First-principles data

orthorhombic Sn2GaMg6 (Immm) was studied in OFR2, where its volume of the conventional unit cell (18 atoms) equals 433.8 Å³.
tetragonal Ga3ZnBa (I4mm) was studied in HSE06, where its volume of the conventional unit cell (10 atoms) equals 224.5 Å³.
Rb2CdZnF6 (Fm-3m) was studied in PET-MAD-S 1.6 (machine-learned potential), where its volume of the conventional unit cell (40 atoms) equals 614.4 Å³.
Within LDA, Al4NPAs2 (Pmm2) is found to have a volume of the conventional unit cell of 159.6 Å³, a number of atoms in the cell of 8 and a volume per atom of 19.95 Å³.
SnO2 (P42/nmc) was studied in rigid-ion Morse (force field), where its volume of the conventional unit cell (Z = 2) equals 70.58 Å³ and its volume per atom equals 11.76 Å³.
Within PET-OMAD-S (machine-learned potential), orthorhombic Pt5Pd2Ag (Amm2) is found to have a volume of the conventional unit cell of 241.0 Å³, a number of atoms in the cell of 16 and a volume per atom of 15.06 Å³.
Within PET-OMat-S (machine-learned potential), Cu2Co2N (P4/mmm) is found to have a volume of the conventional unit cell (Z = 1) of 54.46 Å³ and a volume per atom of 10.89 Å³.
monoclinic InTlSe2O6F2 (Pm) was studied in HSEsol+SOC, where its volume of the conventional unit cell equals 181.2 Å³ and its number of atoms in the cell equals 12.
ZrMo3C2N2 (Pmmm) was studied in PBEsol, where its volume of the conventional unit cell equals 83.92 Å³ and its number of formula units Z equals 1.
tetragonal SnZn2Te4 (P-42m) was studied in PBEsol, where its volume of the conventional unit cell equals 216.0 Å³, its number of formula units Z equals 1 and its volume per atom equals 30.85 Å³.
Within PBEsol, trigonal RhNaS2 (P-3m1) is found to have a volume of the conventional unit cell of 70.16 Å³, a number of atoms in the cell of 4 and a volume per atom of 17.54 Å³.
Within PBEsol, monoclinic SnIrTe4 (C2/m) is found to have a volume of the conventional unit cell of 326.1 Å³ and a number of atoms in the cell of 12.
Within r²SCAN+U, tetragonal CeBa2NaF8 (I-4m2) is found to have a volume of the conventional unit cell (24 atoms) of 420.0 Å³ and a volume per atom of 17.50 Å³.
Within PBEsol, orthorhombic AuLa2 (Immm) is found to have a volume of the conventional unit cell (Z = 2) of 186.0 Å³.
Within MACE-MPA-0 (machine-learned potential), cubic NaO3Br (P213) is found to have a volume of the conventional unit cell of 320.0 Å³ and a number of atoms in the cell of 20.
wurtzite BP was studied in r²SCAN+D3(BJ), where its volume of the conventional unit cell (Z = 2) equals 46.21 Å³ and its volume per atom equals 11.55 Å³.
Within PET-OMat-S (machine-learned potential), rhombohedral Mo2V3 (R-3m) is found to have a volume of the conventional unit cell (hexagonal axes) of 214.9 Å³ and a number of atoms in the cell of 15.
Within r2SCAN, monoclinic GeSe2O6 (P21/c) is found to have a volume of the conventional unit cell of 254.9 Å³, a number of atoms in the cell of 18 and a volume per atom of 14.16 Å³.
monoclinic Mo5Li4F19 (C2/c) was studied in r²SCAN+U, where its volume of the conventional unit cell (112 atoms) equals 1369 Å³.
triclinic V4Hf3O16 (P-1) was studied in r²SCAN+U, where its volume of the conventional unit cell equals 331.9 Å³, its number of atoms in the cell equals 23 and its volume per atom equals 14.43 Å³.
tetragonal ScLuN2 (P4/mmm) was studied in RPBE, where its volume of the conventional unit cell equals 51.23 Å³ and its number of formula units Z equals 1.
Within PET-MAD-S 1.6 (machine-learned potential), monoclinic Zn3Cu2Au4 (C2/m) is found to have a volume of the conventional unit cell (18 atoms) of 271.6 Å³ and a volume per atom of 15.09 Å³.
orthorhombic Ni6MoW (Pmm2) was studied in r2SCAN, where its volume of the conventional unit cell equals 92.48 Å³, its number of formula units Z equals 1 and its volume per atom equals 11.56 Å³.
Within PET-OMat-S (machine-learned potential), monoclinic SnAgAuBaGe (C2) is found to have a volume of the conventional unit cell (10 atoms) of 255.4 Å³ and a volume per atom of 25.54 Å³.
Within r2SCAN, orthorhombic Cu3LiSi (Cmcm) is found to have a volume of the conventional unit cell of 230.6 Å³ and a number of atoms in the cell of 20.
orthorhombic NaSF5 (Pnma) was studied in r2SCAN, where its volume of the conventional unit cell equals 391.4 Å³ and its number of formula units Z equals 4.
Within HSE06, tetragonal CuTiZr2 (P4/mmm) is found to have a volume of the conventional unit cell of 75.38 Å³ and a number of formula units Z of 1.
Within SCAN, cubic Ga4AsBi3 (P-43m) is found to have a volume of the conventional unit cell (Z = 1) of 235.1 Å³.
orthorhombic PtAg3SbTe4 (Pca21) was studied in r²SCAN+rVV10, where its volume of the conventional unit cell equals 926.6 Å³ and its number of atoms in the cell equals 36.
Within r2SCAN, TiPt5 (Cmmm) is found to have a volume of the conventional unit cell (12 atoms) of 181.8 Å³.
Within r²SCAN+rVV10, monoclinic RhFr3Cl6 (C2/m) is found to have a volume of the conventional unit cell (20 atoms) of 683.0 Å³.
hexagonal CuSmSi (P63/mmc) was studied in PBEsol, where its volume of the conventional unit cell (6 atoms) equals 117.6 Å³.